DFT results

1. PdCrPaO6 (P-31c): r2SCAN magnitude of the Cr spin magnetic moment with spin-orbit coupling 2.30 μ_B
2. Ni14IrPt (Amm2): r2SCAN magnitude of the Ir spin magnetic moment with spin-orbit coupling 0.48 μ_B, magnitude of the Pt spin magnetic moment with spin-orbit coupling 0.25 μ_B, total spin moment (SOC included) 11.10 μB per formula unit
3. Sc2MgHf2 (P-3m1): r2SCAN magnitude of the Sc spin magnetic moment with spin-orbit coupling 0.26 μ_B
4. TlMn(SO4)2 (P-1): r2SCAN+U magnitude of the Mn spin magnetic moment with spin-orbit coupling 3.41 μ_B
5. Cs2KNpF6 (R-3m): r2SCAN+U magnitude of the Np spin magnetic moment with spin-orbit coupling 3.30 μ_B, total spin moment (SOC included) 3.88 μB per formula unit
6. K2BaNpTe4 (P2/m): r2SCAN+rVV10 magnitude of the Np spin magnetic moment with spin-orbit coupling 3.13 μ_B
7. CeYTh2Se4 (P2/m): r2SCAN+rVV10 magnitude of the Ce spin magnetic moment with spin-orbit coupling 0.94 μ_B
8. CuWO3F2 (P21/m): r2SCAN magnitude of the Cu spin magnetic moment with spin-orbit coupling 0.74 μ_B
9. K2TlCeS4 (P2/m): r2SCAN+rVV10 magnitude of the Ce spin magnetic moment with spin-orbit coupling 0.72 μ_B, total spin moment (SOC included) 0.71 μB per formula unit
10. Li2CeCmMo4O16 (P-4): r2SCAN+U magnitude of the Ce spin magnetic moment with spin-orbit coupling 0.93 μ_B, Cm-site μ_spin magnitude (incl. SO coupling) 6.29 μ_B, total spin moment (SOC included) 7.82 μB per formula unit
11. RbPuNbO6 (C2): r2SCAN+U magnitude of the Pu spin magnetic moment with spin-orbit coupling 1.57 μ_B, total spin moment (SOC included) 1.87 μB per formula unit
12. ordered NiI0.5Br1.5 (P-3m1): r2SCAN+U+rVV10 magnitude of the Ni spin magnetic moment with spin-orbit coupling 1.59 μ_B, magnitude of the I spin magnetic moment with spin-orbit coupling 0.15 μ_B
13. K4LiPu3O8 (R-3m): r2SCAN magnitude of the Pu spin magnetic moment with spin-orbit coupling 3.69 μ_B, total spin moment (SOC included) 12.54 μB per formula unit
14. Ti2WO6 (C2/m): r2SCAN+U magnitude of the W spin magnetic moment with spin-orbit coupling 0.91 μ_B, total spin moment (SOC included) 1.95 μB per formula unit
15. KGeWO5 (C2/c): r2SCAN+U magnitude of the W spin magnetic moment with spin-orbit coupling 0.42 μ_B
16. KNa2UBr6 (R3): r2SCAN+U magnitude of the U spin magnetic moment with spin-orbit coupling 2.69 μ_B, total spin moment (SOC included) 2.90 μB per formula unit